Sc3GeTe2 (Immm) by r²SCAN -> volume of the unit cell 289.1 Å³, number of atoms in the cell 12
Rb3SF (Pm-3m) by HSE06 -> conventional cell volume (Z = 1) 152.1 Å³
RaPbCl4 (P4/mmm) by r2SCAN+rVV10 -> cell volume (Z = 1) 187.9 Å³, volume per atom 31.32 Å³
Ir2AlIn (P-3m1) by r²SCAN -> unit cell volume 183.2 Å³, number of formula units Z 3
KYSe2 (R3m) by PBEsol -> cell volume (hexagonal axes) 340.7 Å³, number of formula units Z 3
HfPd2Cu (P4/mmm) by PBEsol -> cell volume V (Z = 1) 61.36 Å³
Y3IrZn2 (P4/mmm) by r²SCAN -> volume of the conventional unit cell (6 atoms) 130.3 Å³, volume per atom 21.72 Å³
Sr2AgB2S6 (C2/m) by TM -> cell volume V 461.1 Å³, number of atoms in the cell 22
GdCoO3 (R-3c) by r²SCAN -> unit cell volume (hexagonal axes) 312.3 Å³, number of atoms in the cell 30
Ag2Te (P63/m) by PBE -> unit-cell volume 952.2 Å³, number of atoms in the cell 18
LiCdTeI (R3m) by PBEsol+D3(BJ) -> unit cell volume (hexagonal axes) 380.6 Å³, number of atoms in the cell 12
SrMg2 Laves phase by PET-OMAD-S (machine-learned potential) -> cell volume (12 atoms) 365.1 Å³
CuAl3As2Se2 (P-4m2) by SevenNet-0 (machine-learned potential) -> cell volume 182.8 Å³, number of formula units Z 1, volume per atom 22.85 Å³
YMoN3 (Pmc2_1) by r²SCAN -> unit cell volume (Z = 2) 130.2 Å³
SrBaTi2O6 (P4/mmm) by PBEsol -> unit cell volume 121.5 Å³, number of formula units Z 1
copper (Fm-3m) by PET-OMAD-S (machine-learned potential) -> cell volume V 45.27 Å³, number of atoms in the cell 4